Computed values

Calculations on WZrN2 [P63/mmc] with DFT-PBE yield a unit cell volume (8 atoms) of 90.37 Å³.
Calculations on CuMoFe2Pt4 [P4/mmm] with CHGNet 0.3.0 (machine-learned potential) yield a unit-cell volume (8 atoms) of 114.7 Å³ and a volume per atom of 14.34 Å³.
Calculations on NbGe2Sb [#160] with DFT-PBE yield a unit-cell volume (hexagonal axes, Z = 3) of 258.5 Å³ and a volume per atom of 21.54 Å³.
With hybrid DFT (HSE06), we obtain for TiNb2O7 [Cm] a unit cell volume of 794.4 Å³, a number of atoms in the cell of 60 and a volume per atom of 13.24 Å³.
Calculations on ordered Cd0.5Zn0.5Se0.5Te0.5 [#160] with PET-OMAD-S (machine-learned potential) yield a volume of the conventional unit cell (hexagonal axes) of 336.4 Å³, a number of atoms in the cell of 12 and a volume per atom of 28.03 Å³.
With PBE0, we obtain for alpha-trizinc diphosphide [#137] a volume of the unit cell of 745.2 Å³, a number of formula units Z of 8 and a volume per atom of 18.63 Å³.
Calculations on SnPb2Se2Te [P-3m1] with DFT-PBE yield a conventional cell volume (Z = 1) of 186.5 Å³ and a volume per atom of 31.08 Å³.
With rev-vdW-DF2, we obtain for ordered As2Se0.5S0.5 [#156] a cell volume of 257.4 Å³ and a number of atoms in the cell of 12.
Calculations on Ga2Al2Sb3As [#156] with DFT (r2SCAN) yield a conventional cell volume of 220.1 Å³ and a number of formula units Z of 1.
Calculations on intermetallic CoPd2 [#139] with DFT (r2SCAN) yield a cell volume (6 atoms) of 82.74 Å³.
With r2SCAN+rVV10, we obtain for Al2Te2Se [#6] a unit cell volume (Z = 2) of 296.8 Å³.
With hybrid DFT (HSE06), we obtain for Hf3TiIn [Imm2] a unit-cell volume of 213.3 Å³, a number of formula units Z of 2 and a volume per atom of 21.33 Å³.
With DFT-PBEsol, we obtain for MgIr3 [Imm2] a volume of the conventional unit cell of 114.0 Å³ and a number of formula units Z of 2.
Calculations on Ta3W3C5 [Cm] with PET-OMAD-S (machine-learned potential) yield a unit cell volume of 245.8 Å³ and a number of atoms in the cell of 22.
Calculations on technetium zinc gallium silicide (Tc5ZnGa3Si6) [#1] with DFT (r2SCAN) yield a unit cell volume of 398.1 Å³, a number of atoms in the cell of 30 and a volume per atom of 13.27 Å³.
Calculations on ordered Mg0.25Cd0.25Zn0.5S [#160] with SevenNet-l3i5 (machine-learned potential) yield a unit cell volume (hexagonal axes) of 537.4 Å³ and a number of atoms in the cell of 24.